Calculated properties

| Compound | Symmetry | System | Theory | Remark | Result | experiment |
|---|---|---|---|---|---|---|
| ZnMnSiO₄ | Cmcm | - | r2SCAN+U | - | modulus of rigidity (G) 57.9 GPa; Young's modulus (Y) 154 GPa; transverse contraction ratio 0.33; density ρ 4.60 g cm⁻³; K 150 GPa; Ranganathan–Ostoja-Starzewski anisotropy index 0.80 | - |
| Zn₂GaO₂N | Cmc2₁ | Mg atom occupying a Ga lattice site | r2SCAN with HSE06 band edges | - | ZPL energy for electron capture by the 0 charge state 1.46 eV; Franck-Condon shift dFC for capture of an electron by a center of charge 0 0.36 eV; average phonon energy for electron capture in charge state 0 59 meV; lower bound on the Huang–Rhys factor S for electron capture in charge state 0 6.1; classical CC-diagram barrier to nonradiative electron trapping by a defect of charge 0 0.85 eV; emission peak energy for radiative electron capture in charge state 0 1.10 eV | - |
| Ti5NbPd4 | P4/mmm | - | DFT (r2SCAN) | - | maximum ρλ over the transport axes 26.6 ×10⁻¹⁶ Ω m² | - |
| MgB₂C₂ | Cmce | Si atom occupying a B lattice site, Wyckoff position 8e (0.25, 0.09, 0.25), at the chemical potential limit most favorable to the defect | r2SCAN with HSE06 band edges | further charges may be stable | charge-state +1 formation energy (EF at the VB maximum) 0.88 eV; charge-state -1 formation energy (EF at the VB maximum) 5.08 eV | - |
| K₂TcBr₅Cl | I4mm | - | r2SCAN+rVV10 | - | atomic volume 29 Å^3/atom | - |
| TiPt₅ | Cmmm | - | DFT (r2SCAN) | - | modulus of rigidity (G) 94.3 GPa; Young's modulus (Y) 252 GPa; transverse contraction ratio 0.34; density ρ 18.7 g cm⁻³; K 257 GPa; Ranganathan–Ostoja-Starzewski anisotropy index 0.35 | - |
| TiAlN₂ (001) (P4/mmm) [rock salt (100)] deposited on HfN (100) (Fm3̄m) | - | - | r2SCAN+rVV10 | - | interface separation energy 1.63 J m-2; shortest film–substrate distance 2.16 Å; contact potential difference Φ(TiAlN₂) − Φ(HfN) -0.57 eV | - |
| Hf₂NbSe₆ | C2/m | - | r2SCAN+rVV10 | - | net magnetization 0.0 μB per atom | - |
| KPm₂AgS₄ | Cmcm | - | hybrid DFT (HSE06) | 4f levels left out | calculated VBM–CBM gap 2.1 eV | - |
| Hf4NbVC6 | C2/m | - | PET-OMat-S (machine-learned potential) | - | heat of formation -0.8 eV atom⁻¹ | - |
| Li₂GaAlSe₄ | I4̄ | evaluated at temperature T = 300 K | DFT (r2SCAN) | - | phonon frequency below which 50% of the heat is carried 40 1/cm; phonon frequency below which 90% of the heat is carried 95 1/cm | - |
| RhZn on amorphous ZrO2 | - | - | r2SCAN with HSE06 band edges | a learned potential made the glass; doubtful | hole barrier height 3.77 eV | - |
| CaSn₂ | R3̄m | - | DFT (r2SCAN) | metallic, and in good metals electrons carry most of the heat | ratio of bulk modulus to shear modulus 1.43; longitudinal sound velocity 4.03 km s⁻¹; S-wave velocity VS 2.43 km s⁻¹; vm 2.68 km s⁻¹; Debye temperature 253 K; theoretical minimum κL 0.50 W/m-K | - |
| Mn₂AsPO₇ | Cm | - | r2SCAN+U shifted to the HSE06 gap | - | photon energy hν at the 1 per micron onset of direct absorption 4.93 eV; calculated onset energy in excess of the band gap Eg 0.67 eV; photon energy hν at the 10 per micron onset of direct absorption 5.57 eV; direct-transition absorption coefficient α(589 nm) 0.00 per μm; ideal PCE at 0.5 μm absorber thickness (direct transitions only) 0.0 % | - |
| Ba₂InSbTe₅ | Cmc2₁ | - | r2SCAN+rVV10 | - | electron effective mass along the a axis 0.14 m₀; electron mass parallel to the c-axis 0.25 m₀; electron effective mass along b 0.49 m₀ | - |
| KLi3Mn4F12 | Im-3 | - | r2SCAN+U | - | manganese electric field gradient (EFG) asymmetry parameter 0.00; abs(CQ) for Mn 7.91 MHz; highest nuclear quadrupole resonance frequency of manganese 2.37 MHz; electric field gradient Vzz at F 5.01 ×10²¹ V/m²; fluorine electric field gradient (EFG) asymmetry parameter 0.66 | - |
| L12 Mn₃Ge | Pm3̄m | - | DFT (r2SCAN) | - | Raman efficiency (strongest line) 0 ×10⁻⁹ per cm per sr; total Raman efficiency S_tot 0 ×10⁻⁹ per cm per sr | - |
| InSc₂Zr | P4/mmm | - | DFT (r2SCAN) | - | density of states within about 0.2 eV of the Fermi energy 0.862 states/eV per atom; ⟨vF⟩ 3.212 10⁵ m/s; Drude ħω_p (rms average over x, y and z) 3.767 eV; intraband plasma frequency ωp (E ∥ ab) 4.273 eV; Drude plasma frequency for light polarized along c 2.460 eV; orientationally averaged ρλ figure of merit 13.87 10⁻¹⁶ Ω m² | - |
| CdIn2S4 | Fd-3m | - | DFT-LDA | - | calculated minimum direct energy gap 1.33 eV | smallest direct gap = 2.62 eV (spinel, 300 K, allowed transition, optical) |
| wolframite-type FeVO4 | P2/c | - | r2SCAN+U | - | mean Bader basin volume V_Bader of Fe 7.6 Å^3; mean Bader basin volume V_Bader of V 6.3 Å^3; mean Bader basin volume V_Bader of O 11.4 Å^3 | - |
| Sr₂Cu₂ZrS₅ | C2/m | - | DFT (r2SCAN) | - | abs(CQ) for Cu 11.0 MHz; highest nuclear quadrupole resonance frequency of copper 5.56 MHz; electric field gradient Vzz at Zr -7.67 ×10²¹ V/m²; zirconium electric field gradient (EFG) asymmetry parameter 0.40; abs(CQ) for Zr 32.6 MHz; highest nuclear quadrupole resonance frequency of zirconium 9.51 MHz | - |
| CrMn2Ni | Fm-3m | - | DFT (r2SCAN) | doubtful | density of states within about 0.2 eV of the Fermi energy 1.948 states/eV per atom; ⟨vF⟩ 1.534 10⁵ m/s; spin polarisation near the Fermi level -20.62 % | - |
| Ba₃InCmS₆ | R3̄c | - | r2SCAN+rVV10 | - | maximum local spin magnetic moment μ_spin within a sphere 6.70 Bohr magnetons | - |
| amorphous (La₀.₉Al₀.₁)₂O₃ | - | - | r2SCAN+rVV10 | a learned potential made the glass | density ρ 5.97 g cm⁻³ | - |
| Na₁₄Mg₂Te₉ | P3̄ | Sb atom occupying a Te lattice site, Wyckoff site 6g, x = 0.05, y = 0.69, z = 0.66, growth conditions minimizing the defect's E_form | r2SCAN+rVV10 with HSE06 band edges | - | formation energy for EF in the middle of the band gap 1.26 eV | - |
| LaYZn2As2O2 | P4mm | Zr on Y's site, in the growth that favours it most | r2SCAN with HSE06 band edges | - | formation energy for EF in the middle of the band gap 0.87 eV | - |
| RbSb | P2₁2₁2₁ | using the r2SCAN-rVV10 relaxed structure | HSE06 with spin-orbit coupling | - | calculated minimum direct energy gap 1.08 eV | band gap = 0.88 eV |
| YNb(PO₄)₂(SO₄) | Cc | - | DFT (r2SCAN) | - | heat of formation -2.5 eV atom⁻¹ | - |
| GaPO₄ | C222₁ | - | DFT (r2SCAN) | - | largest component of the Pockels tensor 1.01 pm/V; largest EO figure of merit n³r 3.89 pm/V; maximum n³r/ε with ε along the applied field 0.88 pm/V | - |
| Gd₂UN₄ | Pbam | - | DFT (r2SCAN) | - | m*h,∥c 1.2 m₀; b-axis hole effective mass 1.2 m₀; mh* (∥ a) 1.9 m₀ | - |
| Ti₃NbIn₂C₂ | P3m1 | - | DFT (r2SCAN) | - | nearest-neighbour Ti–C distance 2.11 Å; nearest-neighbour Nb–C distance 2.21 Å; nearest-neighbour Ti–In distance 3.01 Å | - |
| GaAlAsBi | P3m1 | same cell size and shape as GaAlAsSb | TASK | - | density of states within about 0.2 eV of the Fermi energy 0.027 states/eV per atom | - |